DFT results

compound & symmetry & theory & remark & net moment [μB/formula unit] \\
\hline
Co2TlO3 & P-1 & PBE+U & another spin order may be lower & 5.00 \\
CaIn3F8 & Pm-3m, No. 221 & r2SCAN+rVV10 & - & 0.00 \\
ZnGeO3 & C2/m & DFT (PBEsol) & - & 0.00 \\
V3Co6ZnGa2 & Immm, No. 71 & r2SCAN meta-GGA & another spin order may be lower & 5.02 \\
Co6CrGe6 & P6/mmm & DFT (PBE) & - & 0.00 \\
K2O2 & P-62m & r2SCAN+rVV10 & - & 0.00 \\
LiTbMgHg4 & I-4m2, No. 119 & DFT (PBEsol) & 4f moments left out & 0.00 \\
Ba2Fe4Cr2O11 & R32 & r2SCAN+U & - & 0.00 \\
VRu3Rh2Ir2 & Fmmm, No. 69 & r2SCAN meta-GGA & - & 0.00 \\
RbKSnO3 & C2/c, No. 15 & r2SCAN meta-GGA & - & 0.00 \\
tungsten(IV) telluride (WTe2) & C2/m, No. 12 & r2SCAN+rVV10 & - & 0.00 \\
C34H26Co2N8O10 & P-1, No. 2 & r2SCAN+rVV10 & - & 0.00 \\
MgPt5Sb & P4/mmm, No. 123 & r2SCAN meta-GGA & - & 0.00 \\
CaSbO2I & Cmcm, No. 63 & r2SCAN+rVV10 & - & 0.00 \\
TiIrCoAl & P4mm, No. 99 & DFT (PBE) & doubtful; another spin order may be lower & 1.05 \\
ZrTi3Ni12 & P-3m1, No. 164 & r2SCAN meta-GGA & - & 0.00 \\
TlCu4Se3 & P4/mmm & r2SCAN+rVV10 & - & 0.00 \\
RbLi3Np2S6 & C2/m, No. 12 & r2SCAN+rVV10 & - & 0.00 \\
iridium monoboride (IrB) & Cmcm, No. 63 & r2SCAN meta-GGA & - & 0.00 \\
gadolinium sesquioxide (Gd2O3) & Ia-3, No. 206 & r2SCAN0 & - & 0.00 \\
Pr17Dy6ScO36 & P1, No. 1 & r2SCAN meta-GGA & 4f moments left out & 0.00 \\
MgGa2N2 & R-3m & r2SCAN meta-GGA & - & 0.00 \\
GeVSe4 & P2/m & r2SCAN+rVV10 & - & 0.00 \\
SrTiC & P63/mmc, No. 194 & r2SCAN meta-GGA & - & 0.00 \\
Pd6FeAl2 & Fmmm, No. 69 & OFR2 & another spin order may be lower & 3.75 \\
KLiMnS2 & I-4m2 & PW91 & not the ground state & 5.0 \\
V2GaS4 & Fd-3m, No. 227 & DFT (PBEsol) & not the ground state & 4.59 \\
Y2MnFeO6 & Fm-3m & r2SCAN meta-GGA & another spin order may be lower & 7.0 \\
TbRhSi3 & I4mm, No. 107 & DFT (PBEsol) & other calculations of this phase find no net moment & 5.82 \\
LiCuZn4In2Te8 & P-42m & r2SCAN+rVV10 & - & 0.00 \\
Ni3Cu2Ga & Cmmm, No. 65 & r2SCAN meta-GGA & - & 0.00 \\
RuCo4Ga3 & P4/mmm, No. 123 & SOGGA11 & doubtful; another spin order may be lower & 0.96 \\